DFT results

tetragonal BaNb₄O₆ (#123) by r²SCAN -> signed spin polarisation of the current (majority +, minority −) 0.00 %, ωp,min over all directions 2.89 eV, maximum plasma frequency over all directions 3.37 eV, ρ0λ 24.6 10⁻¹⁶ Ω m², ρλ along the best axis 23.8 10⁻¹⁶ Ω m², highest ρλ among the transport axes 26.3 10⁻¹⁶ Ω m²
orthorhombic Nb₂N₃ (#62) by r²SCAN -> signed spin polarisation of the current (majority +, minority −) 0.00 %, ωp,min over all directions 1.68 eV, maximum plasma frequency over all directions 3.54 eV, ρ0λ 25.2 10⁻¹⁶ Ω m², ρλ along the best axis 13.8 10⁻¹⁶ Ω m², highest ρλ among the transport axes 61.9 10⁻¹⁶ Ω m²
Au2PbP2 (Cmcm) by r²SCAN+rVV10 -> signed spin polarisation of the current (majority +, minority −) 0.00 %, Fermi velocity (RMS average) 8.00 10⁵ m/s, ωp,min over all directions 4.88 eV, ρ0λ 15.6 10⁻¹⁶ Ω m², ρλ along the best axis 12.9 10⁻¹⁶ Ω m², highest ρλ among the transport axes 19.1 10⁻¹⁶ Ω m²
monoclinic CsHf₂Zr₄As₄Te₄ (#10) by r²SCAN -> signed spin polarisation of the current (majority +, minority −) 0.00 %, ωp,min over all directions 0.20 eV, maximum plasma frequency over all directions 3.41 eV, ρ0λ 37.9 10⁻¹⁶ Ω m², ρλ along the best axis 24.6 10⁻¹⁶ Ω m², Fermi velocity (RMS average) 4.74 10⁵ m/s
orthorhombic Ti₃NiN (#63) by r²SCAN -> signed spin polarisation of the current (majority +, minority −) 0.00 %, ωp,min over all directions 2.81 eV, maximum plasma frequency over all directions 3.55 eV, ρ0λ 15.4 10⁻¹⁶ Ω m², ρλ along the best axis 12.4 10⁻¹⁶ Ω m², highest ρλ among the transport axes 18.3 10⁻¹⁶ Ω m²
rhombohedral ZrNbC₂ (#166) by r²SCAN -> signed spin polarisation of the current (majority +, minority −) 0.00 %, ωp,min over all directions 5.55 eV, maximum plasma frequency over all directions 5.99 eV, ρ0λ 10.9 10⁻¹⁶ Ω m², ρλ along the best axis 9.9 10⁻¹⁶ Ω m², highest ρλ among the transport axes 11.5 10⁻¹⁶ Ω m²
hexagonal TbCo₃B₂ (#191) by r²SCAN+rVV10 -> signed spin polarisation of the current (majority +, minority −) 0.00 %, Fermi velocity (RMS average) 3.39 10⁵ m/s, ωp,min over all directions 2.01 eV, ρ0λ 19.6 10⁻¹⁶ Ω m², ρλ along the best axis 9.5 10⁻¹⁶ Ω m², highest ρλ among the transport axes 42.3 10⁻¹⁶ Ω m²
monoclinic Na₃Sn₄S₈ (#10) by r²SCAN+rVV10 -> signed spin polarisation of the current (majority +, minority −) 0.00 %, Fermi velocity (RMS average) 3.54 10⁵ m/s, ωp,min over all directions 0.63 eV, ρ0λ 71.0 10⁻¹⁶ Ω m², ρλ along the best axis 29.4 10⁻¹⁶ Ω m², highest ρλ among the transport axes 379.6 10⁻¹⁶ Ω m²
TaGa (Cmcm) by r²SCAN -> signed spin polarisation of the current (majority +, minority −) 0.00 %, ωp,min over all directions 3.03 eV, maximum plasma frequency over all directions 3.59 eV, ρ0λ 27.3 10⁻¹⁶ Ω m², ρλ along the best axis 25.3 10⁻¹⁶ Ω m², highest ρλ among the transport axes 28.5 10⁻¹⁶ Ω m²